DFT results

Task: estimate the HSE06 with spin–orbit coupling result for electrons in the conduction band of cubic double perovskite lead magnesium tungstate.
Answer: max. power factor/τ (Seebeck magnitude ≥ 100 μV/K, T = 300 K) 19 ×10¹⁰ W/(m K² s)

Q: What does r2SCAN with spin–orbit coupling give for electrons in the conduction band of phenacite-type germanium(IV) nitride?
A: The largest ratio of power factor to scattering time at 300 K is 2.1 ×10¹⁰ W/(m K² s), the largest ratio of power factor to scattering time at 600 K is 5.7 ×10¹⁰ W/(m K² s) and the largest ratio of power factor to scattering time at 900 K is 10 ×10¹⁰ W/(m K² s).